Computed values

We ran rVV10 on trigonal SnMo$_3$S$_7$Te (P3m1) and found that its density of states N(E) averaged over approximately E$_F$ ± 0.4 eV is 0.116 states/eV per atom.
When tetragonal Eu$_4$As$_2$O (I4/mmm) is calculated with HSE06, the computed bandgap E$_g$ for a single spin orientation is 1.78 eV.
We ran HSE06 on rhombohedral Y$_3$Li$_4$AsS$_8$ (R$\bar{3}$m) and found that its computed SOC-corrected band gap is 2.62 eV.
We ran r2SCAN+D3(BJ) on the (100) surface of monoclinic ordered In$_{0.6}$Ga$_{0.4}$As (C2) (18.7-Å-thick slab) and found that its surface electron affinity χ is 3.6 eV.